the LiBr (110)/SnO2 (100) interface, lattice match 3 was studied in r²SCAN+rVV10, where its work of separation equals 0.617 J/m², its shortest distance across equals 1.85 Å and its interface dipole equals -0.313 eV.

the Ca2SiO4 (010)/Ca2GeO4 (010) interface, lattice match 2 was studied in r²SCAN+rVV10, where its work of separation equals 2.61 J/m², its shortest distance across equals 2.31 Å and its interface dipole equals -0.179 eV.

Within r²SCAN+rVV10, the Li (100)/Ti6Ge5 (010) interface is found to have a work of separation of 1.99 J/m², a shortest distance across of 2.48 Å and a contact potential of -1.86 eV.

the PdSi (111)/MoSi2 (001) interface was studied in r²SCAN+rVV10, where its work of separation equals 2.65 J/m², its shortest distance across equals 2.23 Å and its contact potential equals 0.11 eV.

Within r²SCAN+rVV10, the ZnO (11-20)/cubic ZnS (100) interface is found to have a work of separation of 1.41 J/m², a shortest distance across of 1.92 Å and an interface dipole of 0.41 eV.

Ta-terminated 211 MAX-type Ta2AlC (0001) with a Sn (100) overlayer was studied in r²SCAN+rVV10, where its work of separation equals 3.28 J/m², its work of adhesion (at most twice the metal's surface energy) equals 1.19 J/m², its contact angle equals 0 degrees and its spacing equals 2.35 Å.

the YZn (110)/CaO (100) interface was studied in r²SCAN+rVV10 (remark: this method failed a lab check: work of separation), where its work of separation equals 1.08 J/m².

Within r²SCAN+rVV10, C2/m CuAl(10-1) on Pmc21 AlGaN2(010) [wurtzite (10-10)] (remark: this method failed a lab check: work of separation) is found to have a work of separation of 2.29 J/m².

I41/amd Sn(101) on P63/mmc AlTi4N3(0001) was studied in r²SCAN+rVV10, where its work of separation equals 3.22 J/m², its shortest distance across equals 2.81 Å and its contact potential equals -0.774 eV.

the Cd (0001)/LaBO3 (101) interface was studied in r²SCAN+rVV10 (remark: this method failed a lab check: work of separation), where its work of separation equals 0.571 J/m².

the orthorhombic BaTiO3 (010)/FeAs2 (101) interface was studied in r²SCAN+rVV10, where its work of separation equals 0.973 J/m², its shortest distance across equals 1.91 Å and its interface dipole equals -1.30 eV.

the TaS2 (0001)/SiGe (110) interface was studied in r²SCAN+rVV10 (remark: this method failed a lab check: work of separation), where its work of separation equals 0.82 J/m².

Within r²SCAN+rVV10, wurtzite-type GaN (10−10) with a Cd (0001) overlayer (remark: this method failed its lab check) is found to have a work of separation of 1.07 J/m², a work of adhesion (at most twice the metal's surface energy) of 0.92 J/m² and a contact angle of 0 degrees.

Within r²SCAN+rVV10, the Sn (110)/Cr5B3 (101) interface is found to have a work of separation of 2.74 J/m², a shortest distance across of 2.39 Å and a contact potential of 0.0209 eV.

the CaMoO4 (001)/Y2MoO6 (010) interface was studied in r²SCAN+rVV10, where its work of separation equals 1.76 J/m², its shortest distance across equals 2.31 Å and its interface dipole equals -0.185 eV.

Within r²SCAN+rVV10, the cubic ZnS (100)/SrZnF4 (001) interface is found to have a work of separation of 0.949 J/m², a shortest distance across of 2.10 Å and an interface dipole of 1.05 eV.